DFT results

| compound | symmetry | case | measured | functional | remark | result |
|---|---|---|---|---|---|---|
| trigonal C2 Nb1 Se2 V2 | P-3m1, #164 | double counting: fixed, bands: pbesol, kelvin: 600 | - | PBEsol+DMFT at 600 K with a fixed double counting, paramagnetic | - | paramagnet's gap by DMFT 0.0 eV; mass enhancement by DMFT 1.24; electronic heat capacity coefficient γ by DMFT, per formula unit 12.8 mJ/(mol K²); paramagnet's largest lasting local moment along one axis by DMFT 0.21 μB; largest instantaneous local moment along one axis by DMFT 1.78 μB |
| orthorhombic Co2 Rh1 | Pnma, #62 | double counting: fixed, bands: r2scan, kelvin: 600 | - | r2SCAN+DMFT at 600 K with a fixed double counting, paramagnetic | - | paramagnet's gap by DMFT 0.0 eV; paramagnet's largest lasting local moment along one axis by DMFT 0.71 μB; largest instantaneous local moment along one axis by DMFT 1.59 μB |
| Fe3Pt | Fm-3m | - | - | r2SCAN+DMFT at 600 K with a fixed double counting, paramagnetic | - | paramagnet's gap by DMFT 0.0 eV; largest instantaneous local moment along one axis by DMFT 2.70 μB; paramagnet's largest lasting local moment along one axis by DMFT 2.44 μB |
| Co8Ni3 | C2/m | - | - | PBEsol+DMFT at 600 K with a fixed double counting, paramagnetic | - | paramagnet's gap by DMFT 0.0 eV; mass enhancement by DMFT 2.29; electronic heat capacity coefficient γ by DMFT, per formula unit 183.6 mJ/(mol K²); largest instantaneous local moment along one axis by DMFT 1.64 μB; paramagnet's largest lasting local moment along one axis by DMFT 0.88 μB |
| cubic Mn4 Sc1 Ta1 | F-43m, #216 | double counting: fixed, bands: pbesol, kelvin: 600 | - | PBEsol+DMFT at 600 K with a fixed double counting, paramagnetic | - | paramagnet's gap by DMFT 0.0 eV; mass enhancement by DMFT 1.58; electronic heat capacity coefficient γ by DMFT, per formula unit 39.3 mJ/(mol K²); paramagnet's largest lasting local moment along one axis by DMFT 0.58 μB; largest instantaneous local moment along one axis by DMFT 2.06 μB |
| orthorhombic Cu13 Ni3 | Amm2, #38 | double counting: fixed, bands: pbesol, kelvin: 600 | - | PBEsol+DMFT at 600 K with a fixed double counting, paramagnetic | - | paramagnet's gap by DMFT 0.0 eV; mass enhancement by DMFT 1.24; electronic heat capacity coefficient γ by DMFT, per formula unit 18.1 mJ/(mol K²); paramagnet's largest lasting local moment along one axis by DMFT 0.10 μB; largest instantaneous local moment along one axis by DMFT 0.95 μB |
| Fe13Co2Rh5 | I4/mmm | double counting: fixed, bands: r2scan, kelvin: 600 | - | r2SCAN+DMFT at 600 K with a fixed double counting, paramagnetic | - | paramagnet's gap by DMFT 0.0 eV; paramagnet's largest lasting local moment along one axis by DMFT 2.52 μB; largest instantaneous local moment along one axis by DMFT 2.76 μB |
| trigonal Mn3 Sn1 Ti1 V1 | P3m1, #156 | double counting: fixed, bands: pbesol, kelvin: 600 | - | PBEsol+DMFT at 600 K with a fixed double counting, paramagnetic | - | paramagnet's gap by DMFT 0.0 eV; mass enhancement by DMFT 1.79; electronic heat capacity coefficient γ by DMFT, per formula unit 26.8 mJ/(mol K²); paramagnet's largest lasting local moment along one axis by DMFT 0.96 μB; largest instantaneous local moment along one axis by DMFT 2.15 μB |
| Ti5AlSb2 | I4/mcm | - | - | r2SCAN+DMFT at 600 K with a fixed double counting, paramagnetic | - | paramagnet's gap by DMFT 0.0 eV; mass enhancement by DMFT 1.23; electronic heat capacity coefficient γ by DMFT, per formula unit 15.4 mJ/(mol K²); instantaneous local moment by DMFT 1.644 μB; lasting local moment by DMFT 0.20 μB |
| TiNb2Fe6Sn3 | Immm | double counting: fixed, bands: pbesol, kelvin: 600 | - | PBEsol+DMFT at 600 K with a fixed double counting, paramagnetic | - | paramagnet's gap by DMFT 0.0 eV; mass enhancement by DMFT 2.40; electronic heat capacity coefficient γ by DMFT, per formula unit 86.8 mJ/(mol K²); paramagnet's largest lasting local moment along one axis by DMFT 0.70 μB; largest instantaneous local moment along one axis by DMFT 1.85 μB |
| MoCrSi | Pnma | u: 6.5, double counting: fixed, bands: r2scan, kelvin: 600 | - | r2SCAN+DMFT at 600 K with U = 6.5 eV and a fixed double counting, paramagnetic | - | paramagnet's gap by DMFT 0.0 eV; paramagnet's largest lasting local moment along one axis by DMFT 0.70 μB; largest instantaneous local moment along one axis by DMFT 2.08 μB |
| TiMnOsAl | F-43m | double counting: fixed, bands: pbesol, kelvin: 600 | - | PBEsol+DMFT at 600 K with a fixed double counting, paramagnetic | - | paramagnet's gap by DMFT 0.0 eV; lasting local moment by DMFT 2.23 μB; instantaneous local moment by DMFT 2.76 μB |
| rhombohedral Ca1 Mo6 S8 | R-3, #148 | - | band gap 0 eV (Chevrel phase, a metal, no gap) | PBEsol+DMFT at 600 K with a fixed double counting, paramagnetic | - | paramagnet's gap by DMFT 0.0 eV; mass enhancement by DMFT 1.13; electronic heat capacity coefficient γ by DMFT, per formula unit 28.8 mJ/(mol K²); largest instantaneous local moment along one axis by DMFT 1.72 μB; paramagnet's largest lasting local moment along one axis by DMFT 0.18 μB |
| tetragonal Nb2 O3 V1 | P4/mmm, #123 | double counting: following, bands: pbesol, kelvin: 600 | - | PBEsol+DMFT at 600 K, paramagnetic | - | paramagnet's gap by DMFT 0.0 eV; lasting local moment by DMFT 1.58 μB; instantaneous local moment by DMFT 2.19 μB |
| orthorhombic Er3 Fe2 Si3 | Cmcm, #63 | - | - | r2SCAN+DMFT at 600 K with a fixed double counting, paramagnetic | 4f levels left out; 4f moments left out | paramagnet's gap by DMFT 0.0 eV; mass enhancement by DMFT 1.37; electronic heat capacity coefficient γ by DMFT, per formula unit 12.9 mJ/(mol K²); largest instantaneous local moment along one axis by DMFT 1.82 μB; paramagnet's largest lasting local moment along one axis by DMFT 0.38 μB |
| orthorhombic N3 O1 Ti3 | Cmcm, #63 | double counting: following, bands: pbesol, kelvin: 600 | - | PBEsol+DMFT at 600 K, paramagnetic | - | paramagnet's gap by DMFT 0.0 eV; mass enhancement by DMFT 1.16; electronic heat capacity coefficient γ by DMFT, per formula unit 4.5 mJ/(mol K²); lasting local moment by DMFT 0.08 μB; instantaneous local moment by DMFT 1.318 μB |
| Hf9W4As | P63/mmc | - | - | PBEsol+DMFT at 600 K with a fixed double counting, paramagnetic | - | paramagnet's gap by DMFT 0.0 eV; mass enhancement by DMFT 1.02; electronic heat capacity coefficient γ by DMFT, per formula unit 20.4 mJ/(mol K²); instantaneous local moment by DMFT 1.733 μB; lasting local moment by DMFT 0.09 μB |
| Ni4Pd4Cu | I4mm | - | - | r2SCAN+DMFT at 600 K with a fixed double counting, paramagnetic | - | paramagnet's gap by DMFT 0.0 eV; largest instantaneous local moment along one axis by DMFT 1.05 μB; paramagnet's largest lasting local moment along one axis by DMFT 0.70 μB |
| Fe7Al | Im-3m | - | - | r2SCAN+DMFT at 600 K with a fixed double counting, paramagnetic | - | paramagnet's gap by DMFT 0.0 eV; largest instantaneous local moment along one axis by DMFT 2.49 μB; paramagnet's largest lasting local moment along one axis by DMFT 2.11 μB |
| tetragonal Fe5 Ni2 | I4/mmm, #139 | - | - | r2SCAN+DMFT at 600 K with a fixed double counting, paramagnetic | - | paramagnet's gap by DMFT 0.0 eV; largest instantaneous local moment along one axis by DMFT 2.53 μB; paramagnet's largest lasting local moment along one axis by DMFT 2.14 μB |
| hexagonal Fe1 Ni3 | P63/mmc, #194 | double counting: fixed, bands: r2scan, kelvin: 600 | - | r2SCAN+DMFT at 600 K with a fixed double counting, paramagnetic | - | paramagnet's gap by DMFT 0.0 eV; paramagnet's largest lasting local moment along one axis by DMFT 2.49 μB; largest instantaneous local moment along one axis by DMFT 2.74 μB |
| CrMn4B3 | I4/mcm | double counting: fixed, bands: r2scan, kelvin: 600 | - | r2SCAN+DMFT at 600 K with a fixed double counting, paramagnetic | - | paramagnet's gap by DMFT 0.0 eV; paramagnet's largest lasting local moment along one axis by DMFT 0.90 μB; largest instantaneous local moment along one axis by DMFT 2.12 μB |
| cubic Cr1 Ru2 V1 | Fm-3m, #225 | j: 0.6, double counting: fixed, bands: r2scan, kelvin: 600 | - | r2SCAN+DMFT at 600 K with J = 0.6 eV and a fixed double counting, paramagnetic | - | paramagnet's gap by DMFT 0.0 eV; paramagnet's largest lasting local moment along one axis by DMFT 1.62 μB; largest instantaneous local moment along one axis by DMFT 2.48 μB |
| hexagonal Cu1 Mo1 N2 | P63/mmc, #194 | double counting: fixed, bands: r2scan, kelvin: 600 | - | r2SCAN+DMFT at 600 K with a fixed double counting, paramagnetic | - | paramagnet's gap by DMFT 0.0 eV; mass enhancement by DMFT 1.09; electronic heat capacity coefficient γ by DMFT, per formula unit 8.2 mJ/(mol K²); paramagnet's largest lasting local moment along one axis by DMFT 0.07 μB; largest instantaneous local moment along one axis by DMFT 1.67 μB |
| orthorhombic Fe4 Mn1 N5 | Imm2, #44 | u: 6.5, double counting: following, bands: r2scan, kelvin: 600 | - | r2SCAN+DMFT at 600 K with U = 6.5 eV, paramagnetic | - | paramagnet's gap by DMFT 0.0 eV |
| L10 NiCu | P4/mmm, #123 | double counting: fixed, kelvin: 600 | - | PBEsol+DMFT at 600 K with a fixed double counting, paramagnetic | - | paramagnet's gap by DMFT 0.0 eV; mass enhancement by DMFT 1.80; electronic heat capacity coefficient γ by DMFT, per formula unit 8.0 mJ/(mol K²); paramagnet's largest lasting local moment along one axis by DMFT 0.20 μB; largest instantaneous local moment along one axis by DMFT 0.99 μB |
| orthorhombic Co4 Hf1 Sb1 Sn2 Ti2 | Imm2, #44 | double counting: fixed, bands: r2scan, kelvin: 600 | - | r2SCAN+DMFT at 600 K with a fixed double counting, paramagnetic | - | paramagnet's gap by DMFT 0.0 eV; paramagnet's largest lasting local moment along one axis by DMFT 0.67 μB; largest instantaneous local moment along one axis by DMFT 1.58 μB |
| orthorhombic Fe4 Ge1 Mo4 Si3 | Pmn21, #31 | double counting: fixed, bands: r2scan, kelvin: 600 | - | r2SCAN+DMFT at 600 K with a fixed double counting, paramagnetic | - | paramagnet's gap by DMFT 0.0 eV; mass enhancement by DMFT 1.28; electronic heat capacity coefficient γ by DMFT, per formula unit 15.0 mJ/(mol K²); paramagnet's largest lasting local moment along one axis by DMFT 0.19 μB; largest instantaneous local moment along one axis by DMFT 1.75 μB |
| orthorhombic As2 Mn1 Zn2 | Ibam, #72 | - | - | r2SCAN+DMFT at 600 K with a fixed double counting, paramagnetic | - | paramagnet's gap by DMFT 0.0 eV; largest instantaneous local moment along one axis by DMFT 4.15 μB; paramagnet's largest lasting local moment along one axis by DMFT 4.07 μB |
| cubic Ni1 Pt7 | Fm-3m, #225 | - | - | r2SCAN+DMFT at 600 K with a fixed double counting, paramagnetic | - | paramagnet's gap by DMFT 0.0 eV; mass enhancement by DMFT 1.35 |
| η-Nb3Cr3C | - | - | - | PBEsol+DMFT at 600 K with a fixed double counting, paramagnetic | - | paramagnet's gap by DMFT 0.0 eV; mass enhancement by DMFT 1.19; electronic heat capacity coefficient γ by DMFT, per formula unit 4.6 mJ/(mol K²); largest instantaneous local moment along one axis by DMFT 2.06 μB; paramagnet's largest lasting local moment along one axis by DMFT 0.23 μB |
| GdTi4Fe5 | P4/mmm | double counting: fixed, bands: r2scan, kelvin: 600 | - | r2SCAN+DMFT at 600 K with a fixed double counting, paramagnetic | - | paramagnet's gap by DMFT 0.0 eV; mass enhancement by DMFT 1.20; electronic heat capacity coefficient γ by DMFT, per formula unit 9.4 mJ/(mol K²); paramagnet's largest lasting local moment along one axis by DMFT 0.20 μB; largest instantaneous local moment along one axis by DMFT 1.67 μB |